First-principles data

| compound | symmetry | case | theory | remark | result |
|---|---|---|---|---|---|
| Cd₃S₂Te | Fdd2 | - | r²SCAN+rVV10 | - | energy above hull (E_hull) 23 meV per atom; energy of cohesion 2.78 eV atom⁻¹; calculated density 5.25 g/cm³; formation energy with SOC -0.669 eV atom⁻¹ |
| Mg3SSe2 | Immm | -2% biaxial strain in the (001) plane | DD-RSH-CAM | - | calculated direct band gap 3.023 eV |
| GaPuRh | P-62m | - | r2SCAN meta-GGA | - | magnetization M 0.0 μB per atom |
| Bi7Nb3O18 | P1 | N on O's site, site 1a at 0.24 0.07 0.16, in the growth that favours it most | r²SCAN with HSE06 band edges | - | defect formation energy at the valence band maximum (q = -1) 4.57 eV |
| ZnSb2O6 | P42/mnm | - | an independent-particle absorption spectrum (r²SCAN, shifted to HSE06's gap) | - | calculated energy of the absorption threshold above the fundamental gap 0.79 eV; double refraction for 589 nm light 0.075; optical constant n at 589 nm 2.01 |
| BGeO₅Sc | Cc | - | r2SCAN meta-GGA | - | enthalpy of formation -2.6 eV atom⁻¹ |
| Br₄Cs₂I₂Pd | I4/mmm | at 300 K | r²SCAN+rVV10 | - | 50% thermal conductivity accumulation frequency 27 cm^-1; 90% thermal conductivity accumulation frequency 55 cm^-1 |
| OsRu₃Si₄ | Im-3m | (211) surface plane | r2SCAN meta-GGA | - | surface energy σ 2.1 J/m^2 |
| Hf₂Mn | I4/mmm | - | DFT (PBEsol) | - | enthalpy of formation -0.1 eV atom⁻¹ |
| Pt₅Ti₃ | Fmmm | - | r2SCAN meta-GGA | - | titanium 3d occupation number per atom 2.8; DOS-weighted average of E − EF over occupied Ti 3d states -2.48 eV; platinum 5d occupation number per atom 8.9; DOS-weighted average of E − EF over occupied Pt 5d states -4.06 eV |
| SrMgSn | Pnma | neutral Sn vacancy, Sn-rich | r2SCAN meta-GGA | - | defect formation energy without geometry optimisation 3.23 eV |
| GeInSrZn₂ | I4mm | - | r2SCAN meta-GGA | - | C11 95.9 GPa; C12 33.1 GPa; C13 33.4 GPa; C33 109 GPa; C44 32.2 GPa; C66 31.0 GPa |
| CoLa₂Ni₃Si₄ | P-4m2 | - | r2SCAN meta-GGA | metallic, and in good metals electrons carry most of the heat | B/G 1.68; longitudinal sound velocity 5.87 km s⁻¹; transverse acoustic velocity 3.38 km s⁻¹; average sound velocity 3.76 km s⁻¹; Debye temperature θD 441 K; κL,min 1.1 W m-1 K-1 |
| FeSO₄ (iron(II) sulfate) | Pnma | - | r²SCAN+U and HSE06 | - | frequency of the strongest IR mode 1100 cm^-1; intensity of the strongest IR band 1041 km/mol; combined IR intensity of all vibrational modes 4175 km/mol; maximum polar LO phonon wavenumber 1239 cm^-1 |
| beta-silicon carbide | - | +1.5% biaxial strain in the (110) plane, other dimensions held | r2SCAN meta-GGA | - | strain energy 8.554 meV per atom; average of the two in-plane principal stresses (tension taken as positive) 8.575 GPa |
| half-Heusler MgPtSb | F-43m | - | r2SCAN meta-GGA | - | volume per atom 21 Å³/atom |
| CoPd₂Pt₂ | I4/mmm | at 5 GPa | EAM (force field) | - | volume per atom 14 Å³/atom |
| AlPSi | R3m | - | PET-OMAD-S (machine-learned potential) | - | enthalpy of formation -0.3 eV atom⁻¹ |
| FePt₉Ti₂ | P4/mmm | - | r2SCAN meta-GGA | - | volume per atom 15 Å³/atom |
| CrGaIrRu | R3m | - | PET-OMat-S (machine-learned potential) | - | volume per atom 14 Å³/atom |
| Co₂Cu₆NiPt₇ | P1 | - | HSE06 hybrid DFT | - | magnetization M 0.4 μB per atom |
| CoInO₆Sr₃ | R-3c | at 600 K | r²SCAN+U | - | median free path of the heat carriers 18 nm; median vg (heat carriers) 3.2 km s⁻¹; median relaxation time τ of the heat carriers 5.0 ps |
| AgRu₅Y₆ | Immm | - | DFT (PBEsol) | - | volume per atom 19 Å³/atom |
| MgMnO₁₂V₄ | C2 | - | r²SCAN+U | - | B/G 1.84; longitudinal sound velocity 5.55 km s⁻¹; transverse acoustic velocity 3.12 km s⁻¹; average sound velocity 3.47 km s⁻¹; Debye temperature θD 431 K; κL,min 1.1 W m-1 K-1 |